First-principles data

We ran HSE06 with spin–orbit coupling on ordered Hg$_{0.5}$Zn$_{0.5}$S [#8] and found that its intrinsic S at 900 K is -571 uV/K.

We ran HSE06 with spin–orbit coupling on W3MoTe6Se2 [P3m1] and found that its intrinsic a-axis thermopower at 300 K is -106 uV/K, its intrinsic a-axis thermopower at 600 K is -72 uV/K and its intrinsic a-axis thermopower at 900 K is -71 uV/K.

When ordered Ge$_{0.4375}$Si$_{0.5625}$ [#6] is calculated with HSE06 with spin–orbit coupling, the intrinsic S at 600 K is -27 uV/K and the intrinsic S at 900 K is -7 uV/K.

When BaPt [P63/mmc] is calculated with HSE06 with spin–orbit coupling, the intrinsic a-axis thermopower at 300 K is -23 uV/K, the intrinsic a-axis thermopower at 600 K is -32 uV/K, the intrinsic a-axis thermopower at 900 K is -30 uV/K, the intrinsic c-axis thermopower at 300 K is -3 uV/K, the intrinsic c-axis thermopower at 600 K is -8 uV/K and the intrinsic c-axis thermopower at 900 K is -10 uV/K.

We ran r2SCAN with spin–orbit coupling on Ga1 In1 O6 Zn3 [#160] and found that its intrinsic a-axis thermopower at 900 K is -652 uV/K and its intrinsic c-axis thermopower at 900 K is -908 uV/K.

When Al1 Ga1 Te3 [#9] is calculated with r2SCAN with spin–orbit coupling (remark: The undoped crystal's own electrons and holes change the coefficient by 10 μV/K or more up to 10¹⁸ per cm³ at 900 K, and the second set's often at heavier doping and lower temperature too. Those values hang on the gap, and on giving electrons and holes the same relaxation time. r2SCAN usually makes a gap too narrow. HSE06 gives these bands a gap of 1.23 eV), the intrinsic Seebeck coefficient along the direction of highest electrical conductivity at 600 K is -159 uV/K, the intrinsic Seebeck coefficient along the direction of highest electrical conductivity at 900 K is -198 uV/K, the Seebeck coefficient S of the undoped material at 600 K along the axis of second-highest conductivity is -512 uV/K, the Seebeck coefficient S of the undoped material at 900 K along the axis of second-highest conductivity is -320 uV/K, the Seebeck coefficient S of the undoped material at 600 K along the principal axis of lowest conductivity is -333 uV/K and the Seebeck coefficient S of the undoped material at 900 K along the principal axis of lowest conductivity is -263 uV/K.

We ran HSE06 with spin–orbit coupling on Ag2CdSnTe3S [Cm] and found that its intrinsic S at 300 K is -469 uV/K, its intrinsic S at 600 K is -278 uV/K and its intrinsic S at 900 K is -193 uV/K.

When Cu2 S3 Ti1 [#12] is calculated with r2SCAN with spin–orbit coupling (remark: The undoped crystal's own electrons and holes change the coefficient by 10 μV/K or more up to 10¹⁹ per cm³ at 600 K and up to 10²⁰ at 900 K, and the second set's often at heavier doping and lower temperature too. Those values hang on the gap, and on giving electrons and holes the same relaxation time. r2SCAN usually makes a gap too narrow), the intrinsic Seebeck coefficient along the direction of highest electrical conductivity at 600 K is -58 uV/K and the Seebeck coefficient S of the undoped material at 300 K along the axis of second-highest conductivity is 188 uV/K.